First-principles data

Compound; Symmetry; Functional; Result
tetragonal Y2CuAuAl6; P4mm; DFT-r2SCAN; "mean atoms-in-molecules (AIM) charge on Y 1.64 e; mean atoms-in-molecules (AIM) charge on Cu -2.60 e; mean atoms-in-molecules (AIM) charge on Au -3.27 e; mean atoms-in-molecules (AIM) charge on Al 0.43 e"
orthorhombic MgCoNi; Imma; DFT-r2SCAN; "mean atoms-in-molecules (AIM) charge on Mg 1.58 e; mean atoms-in-molecules (AIM) charge on Co -0.62 e; mean atoms-in-molecules (AIM) charge on Ni -0.96 e"
tetragonal La2PdPt3Ge4; P-4m2; DFT-r2SCAN; "mean atoms-in-molecules (AIM) charge on La 1.65 e; mean atoms-in-molecules (AIM) charge on Pd -0.54 e; mean atoms-in-molecules (AIM) charge on Pt -1.19 e; mean atoms-in-molecules (AIM) charge on Ge 0.21 e"
tetragonal K3Mg2F7; I4/mmm; DFT-r2SCAN; "mean atoms-in-molecules (AIM) charge on K 0.89 e; mean atoms-in-molecules (AIM) charge on Mg 1.79 e; mean atoms-in-molecules (AIM) charge on F -0.89 e"
cubic Ti2CuZn; Fm-3m; DFT-r2SCAN; "mean atoms-in-molecules (AIM) charge on Ti 1.18 e; mean atoms-in-molecules (AIM) charge on Cu -1.25 e; mean atoms-in-molecules (AIM) charge on Zn -1.12 e"
hexagonal Cu2ZrIn; P6_3/mmc; DFT-r2SCAN; "mean atoms-in-molecules (AIM) charge on Cu -0.71 e; mean atoms-in-molecules (AIM) charge on Zr 1.53 e; mean atoms-in-molecules (AIM) charge on In -0.12 e"
K2TiS3; C2/c; r2SCAN+rVV10; "mean atoms-in-molecules (AIM) charge on K 0.83 e; mean atoms-in-molecules (AIM) charge on Ti 1.83 e; mean atoms-in-molecules (AIM) charge on S -1.16 e"
trigonal KLiTiF6; P312; DFT-r2SCAN; "mean atoms-in-molecules (AIM) charge on K 0.93 e; mean atoms-in-molecules (AIM) charge on Li 0.92 e; mean atoms-in-molecules (AIM) charge on Ti 2.54 e; mean atoms-in-molecules (AIM) charge on F -0.73 e"
monoclinic SrHf(AsO4)2; C2/m; DFT-r2SCAN; "mean atoms-in-molecules (AIM) charge on Sr 1.72 e; mean atoms-in-molecules (AIM) charge on Hf 2.81 e; mean atoms-in-molecules (AIM) charge on As 2.86 e; mean atoms-in-molecules (AIM) charge on O -1.28 e"
orthorhombic Mg2Au; Pnma; DFT-r2SCAN; "mean atoms-in-molecules (AIM) charge on Mg 1.53 e; mean atoms-in-molecules (AIM) charge on Au -3.05 e"
β-PbAlO(BO3); -; DFT-r2SCAN; "mean atoms-in-molecules (AIM) charge on Pb 1.38 e; mean atoms-in-molecules (AIM) charge on Al 2.59 e; mean atoms-in-molecules (AIM) charge on B 2.41 e; mean atoms-in-molecules (AIM) charge on O -1.60 e"
rhombohedral In2Se3; R-3c; r2SCAN+rVV10; "mean atoms-in-molecules (AIM) charge on In 1.25 e; mean atoms-in-molecules (AIM) charge on Se -0.83 e"
orthorhombic ScAg2Zn6; Immm; DFT-r2SCAN; "mean atoms-in-molecules (AIM) charge on Sc 1.48 e; mean atoms-in-molecules (AIM) charge on Ag -0.25 e; mean atoms-in-molecules (AIM) charge on Zn -0.16 e"
RbNbBr3Cl3; R3m; r2SCAN+rVV10; "mean atoms-in-molecules (AIM) charge on Rb 0.88 e; mean atoms-in-molecules (AIM) charge on Nb 2.33 e; mean atoms-in-molecules (AIM) charge on Br -0.50 e; mean atoms-in-molecules (AIM) charge on Cl -0.57 e"
rhombohedral Ti13Rh8Al9; R3m; DFT-r2SCAN; "mean atoms-in-molecules (AIM) charge on Ti 1.23 e; mean atoms-in-molecules (AIM) charge on Rh -3.35 e; mean atoms-in-molecules (AIM) charge on Al 1.21 e"
Mg6Ag5Zn; P2/m; DFT-r2SCAN; "mean atoms-in-molecules (AIM) charge on Mg 1.55 e; mean atoms-in-molecules (AIM) charge on Ag -1.59 e; mean atoms-in-molecules (AIM) charge on Zn -1.34 e"
monoclinic Ta2VS6; C2/m; r2SCAN+rVV10; "mean atoms-in-molecules (AIM) charge on Ta 2.12 e; mean atoms-in-molecules (AIM) charge on V 1.43 e; mean atoms-in-molecules (AIM) charge on S -0.95 e"
hexagonal Ti5W; P-62m; DFT-r2SCAN; "mean atoms-in-molecules (AIM) charge on Ti 0.60 e; mean atoms-in-molecules (AIM) charge on W -3.01 e"
orthorhombic Sr3Au4Sb4; Immm; r2SCAN+rVV10; "mean atoms-in-molecules (AIM) charge on Sr 1.47 e; mean atoms-in-molecules (AIM) charge on Au -0.88 e; mean atoms-in-molecules (AIM) charge on Sb -0.23 e"
orthorhombic AgHf2TeO8; Cmmm; DFT-r2SCAN; "mean atoms-in-molecules (AIM) charge on Ag 1.11 e; mean atoms-in-molecules (AIM) charge on Hf 2.75 e; mean atoms-in-molecules (AIM) charge on Te 3.53 e; mean atoms-in-molecules (AIM) charge on O -1.27 e"
triclinic RbSn2VBr8; P-1; r2SCAN+U+rVV10; "mean atoms-in-molecules (AIM) charge on Rb 0.87 e; mean atoms-in-molecules (AIM) charge on Sn 1.19 e; mean atoms-in-molecules (AIM) charge on V 1.62 e; mean atoms-in-molecules (AIM) charge on Br -0.61 e"
LaNi9Zn2; P4/mbm; DFT-r2SCAN; "mean atoms-in-molecules (AIM) charge on La 1.47 e; mean atoms-in-molecules (AIM) charge on Ni -0.22 e; mean atoms-in-molecules (AIM) charge on Zn 0.26 e"
C4H14CuK2N6O8; P21/c; r2SCAN+rVV10; "mean atoms-in-molecules (AIM) charge on K 0.88 e; mean atoms-in-molecules (AIM) charge on Cu 1.10 e; mean atoms-in-molecules (AIM) charge on C 1.95 e; mean atoms-in-molecules (AIM) charge on O -1.29 e; mean atoms-in-molecules (AIM) charge on N -1.30 e; mean atoms-in-molecules (AIM) charge on H 0.53 e"
orthorhombic Nb14InSn; Cmmm; DFT-r2SCAN; "mean atoms-in-molecules (AIM) charge on Nb 0.11 e; mean atoms-in-molecules (AIM) charge on In -0.66 e; mean atoms-in-molecules (AIM) charge on Sn -0.89 e"